Compound, Symmetry, Case, Functional, Result
monoclinic InScTe3, P21/m, -, PBEsol, lowest Γ-point phonon frequency excluding acoustic modes (imaginary reported as negative) 23.58 cm-1
monoclinic cobalt tribromide (CoBr3), C2/m, -, rVV10, lowest Γ-point phonon frequency excluding acoustic modes (imaginary reported as negative) 75.40 cm-1
tetragonal SnMgCuAgTe4, I-4, "+2% strain along [001], no Poisson relaxation", r2SCAN, lowest Γ-point phonon frequency excluding acoustic modes (imaginary reported as negative) 40.18 cm-1
monoclinic Zn2CdMgBa2Se6, C2/m, -0.8% (010) biaxial strain, PBEsol, "lowest Γ-point phonon frequency excluding acoustic modes (imaginary reported as negative) 38.61 cm-1; relative permittivity εr (electronic contribution, averaged over directions) 7.171; long-wavelength refractive index n∞ averaged over polarisation directions 2.678"